Calculated properties

compound & symmetry & system & functional & remark & result \\
\hline
AuF2 & Cmce & -1% uniaxial strain along [001] & rVV10 & - & lowest zone-centre optic mode frequency (negative when imaginary) 59.81 cm-1 \\
orthorhombic LaNi$_3$Cu$_2$ & Cmmm & - & DFT-r2SCAN & - & plasma energy 3.86 eV; root-mean-square Fermi velocity 4.12 ×10⁵ m/s; bulk resistivity × electron mean free path 14.4 ×10⁻¹⁶ Ω m²; lowest plasma frequency ω$_p$ 3.44 eV; ħω_p (max) 4.45 eV; electrical resistivity times electron mean free path (ρ·λ) for transport along the best axis 11.2 ×10⁻¹⁶ Ω m² \\
trigonal EuCuTeO$_6$ & P$\bar{3}$1c & at 300 K & DFT-r2SCAN & - & lattice thermal conductivity 9.3 W m-1 K-1; isotopically pure lattice thermal conductivity 9.3 W m-1 K-1; polycrystalline lattice thermal conductivity (100 nm grain size) 6.0 W m-1 K-1; lattice heat diffusivity 3.7 mm²/s; volumetric specific heat at constant volume 2.49 MJ/(m³ K); heat-capacity-weighted anharmonic linewidth-to-frequency ratio in percent 0.96 \\
Cu6GeSi & P4/mmm & - & DFT-r2SCAN & - & zz component of the Ge electric-field-gradient tensor in its principal axis system 0.85 ×10²¹ V/m²; asymmetry parameter η of the Ge EFG tensor 0.00; Ge NQCC (absolute value) 4.03 MHz; highest pure quadrupole resonance frequency of germanium 0.672 MHz; zz component of the Si electric-field-gradient tensor in its principal axis system -0.41 ×10²¹ V/m²; asymmetry parameter η of the Si EFG tensor 0.00 \\
tetragonal YW$_2$Si$_2$C & P4/mmm & - & DFT-r2SCAN & - & density ρ 9.31 g cm⁻³; ΔE vs. competing phases 85 meV/atom; atomization energy per atom 6.55 eV/atom; electronic DOS g(E$_F$) 0.37 per eV per atom \\
tetragonal Zr$_3$Zn & I4/mmm & - & DFT-PBEsol & - & density of electronic states g(E) within roughly 0.2 eV on either side of the Fermi level 0.691 states/eV per atom; mean magnitude of the group velocity on the Fermi surface 3.305 10⁵ m/s; intraband plasma frequency ω$_p$ (isotropic average) 3.209 eV; in-plane Drude plasma frequency 3.331 eV; ħω_p,c 2.951 eV; direction-averaged ρλ 20.37 10⁻¹⁶ Ω m² \\
rhombohedral Mg$_3$Cd$_5$Se$_{16}$ & R$\bar{3}$ & temperature: 600, bands: hse06, carriers: holes, doping: 19 & AMSET without the carriers' screening of phonons (r2SCAN's bands fitted to HSE06's, with spin-orbit coupling) & - & AMSET thermopower at 600 K for 10¹⁹ cm⁻³ hole doping 465 μV K⁻¹; p-type PF_max (AMSET, 600 K) 17.5 μW/(cm K²); p-type PF_max (AMSET, best axis, 600 K) 17.6 μW/(cm K²); AMSET peak σS² along the most favorable axis divided by σS² along the least favorable axis at equal p-type doping and 600 K 1.0; p-type zT_max at 600 K for an assumed κ$_{lat}$ 0.71 \\
Ca2CuSi & R3m & - & r2SCAN+rVV10 & - & resistivity–mean free path product along the worst axis 36.3 ×10⁻¹⁶ Ω m²; spin polarisation of the current -12 % \\
monoclinic La$_2$Rh$_2$Ga$_3$ & C2/m & - & DFT-r2SCAN & - & imaginary part of the dielectric constant due to interband transitions at 3 eV 14; imaginary part of the dielectric constant due to interband transitions at 5 eV 7.9 \\
trigonal Hf$_2$Se$_3$Te & P3m1 & -2.25% uniaxial strain along [1-100] & rVV10 & - & lowest zone-centre optic mode frequency (negative when imaginary) 20.39 cm-1 \\
Rb2Sb2STeSe2 & P1 & - & DFT-PBEsol & - & compression modulus 13 GPa \\
orthorhombic YNbNi$_2$Sn$_2$ & Pmn2$_1$ & - & DFT-r2SCAN & - & hull distance 0.0 meV/atom; atomization energy per atom 4.96 eV/atom; density ρ 7.64 g cm⁻³; formation enthalpy with spin-orbit coupling -0.562 eV/atom \\
monoclinic Mn$_2$AuBr$_8$ & C2/m & - & r2SCAN+U+rVV10 & - & DOS at E$_F$ with SOC 0.22 per eV per atom \\
PbCdF6 & P-31c & - & DFT-r2SCAN & - & formation enthalpy -2.2 eV/atom \\
Ca5Si2N6 & C2/m & P on Si's site, site 4i at 0.35 0 0.93, in the growth that favours it most & r2SCAN with HSE06 band edges & further charges may be stable & defect formation energy of the +1 charge state for E$_F$ at the valence band edge -1.56 eV; defect formation energy of the -1 charge state for E$_F$ at the valence band edge 3.85 eV \\
tetragonal MoFe$_3$ & P4/mmm & - & DFT-r2SCAN & - & ε$_1$ at 633 nm -1.5; absorptive part ε$_2$ of the complex permittivity for 633 nm light 26 \\
B2 RhZn & - & - & DFT-r2SCAN & - & elastic modulus c$_{11}$ 268 GPa; elastic modulus c$_{12}$ 161 GPa; elastic modulus c$_{44}$ 113 GPa \\
triclinic C$_{22}$H$_{30}$N$_{12}$O$_8$Zn & P$\bar{1}$ & - & r2SCAN+rVV10 & - & average net Bader charge per Zn atom 1.39 e; average net Bader charge per C atom 0.59 e; average net Bader charge per O atom -1.25 e; average net Bader charge per N atom -0.93 e; average net Bader charge per H atom 0.23 e \\
LaPdGa11 & C2/m & - & DFT-r2SCAN & - & mean atoms-in-molecules (AIM) basin volume for La 23.6 Å3; mean atoms-in-molecules (AIM) basin volume for Pd 18.8 Å3; mean atoms-in-molecules (AIM) basin volume for Ga 17.9 Å3 \\
tetragonal La$_2$Sc$_3$Ga$_2$N$_7$ & I4mm & - & MACE-MPA-0 (machine-learned potential) & without LO-TO splitting & top zone-centre optical mode 646 cm-1 \\
tetragonal GaAlPSb & P$\bar{4}$m2 & at 3 GPa & DFT-PBEsol & without LO-TO splitting & top zone-centre optical mode 412 cm-1 \\
monoclinic LaCoAsO$_6$ & C2 & - & r2SCAN+U & - & K/μ 2.52; speed of sound (longitudinal) 6.68 km/s; transverse sound velocity 3.40 km/s; average speed of sound 3.81 km/s; Debye temperature (Θ$_D$) 495 K; amorphous limit of the lattice thermal conductivity 1.4 W m-1 K-1 \\
tetragonal SiO$_2$ & I$\bar{4}$2d & oxygen-site carbon (C$_\text{O}$), in the growth that favours it most & r2SCAN with HSE06 band edges & - & defect formation energy of the +2 charge state for E$_F$ at the valence band edge 2.31 eV; defect formation energy of the +1 charge state for E$_F$ at the valence band edge 2.58 eV; defect formation energy of the 0 charge state for E$_F$ at the valence band edge 3.95 eV; defect formation energy of the -1 charge state for E$_F$ at the valence band edge 9.36 eV; defect formation energy of the -2 charge state for E$_F$ at the valence band edge 17.05 eV \\
a-Sb–Te–S (8 at.% Sb, 42 at.% Te and 50 at.% S) & - & - & r2SCAN+rVV10 & a learned potential made the glass & density ρ 4.335 g cm⁻³; E 17.8 GPa; average bond length 2.510 Å; per-atom formation energy 0.0752 eV/atom \\
rhombohedral Hf$_3$Si$_4$C$_7$ & R3m & - & DFT-HSE06 & - & calculated E$_g$ (direct) 1.747 eV \\
Cc BiScO3(010) on F-43m GaAs(110) & - & - & r2SCAN+rVV10 & - & work of separation W$_{sep}$ 0.825 J m⁻²; shortest interatomic distance across the interface 1.81 Å; interface dipole Δ -0.601 eV \\
cubic Mg$_3$Ti$_2$Al$_{18}$ & Fd$\bar{3}$m & - & DFT-r2SCAN & - & average net Bader charge per Mg atom 1.51 e; average net Bader charge per Ti atom 0.75 e; average net Bader charge per Al atom -0.34 e \\
orthorhombic ScZr$_2$Zn & Immm & - & DFT-r2SCAN & - & reflectivity for light of wavelength 450 nm 58 %; reflectivity for light of wavelength 550 nm 56 %; reflectivity for light of wavelength 633 nm 57 %; reflectivity for light of wavelength 650 nm 58 % \\
a-As–Te (52 at.% As and 48 at.% Te) & - & - & r2SCAN+D3 & a learned potential made the glass & ΔE$_{form}$ 0.111 eV/atom \\
C14 Laves phase KAu$_2$ & P6$_3$/mmc & - & DFT-r2SCAN & - & compression modulus 62 GPa \\
monoclinic V$_2$FeGe & P2$_1$/m & - & DFT-r2SCAN & - & density of states at the Fermi level 0.51 per eV per atom \\
trigonal CaY$_2$S$_3$ & P$\bar{3}$m1 & - & DFT-r2SCAN & - & imaginary part of the dielectric constant due to interband transitions at 3 eV 0.68; imaginary part of the dielectric constant due to interband transitions at 5 eV 4.2 \\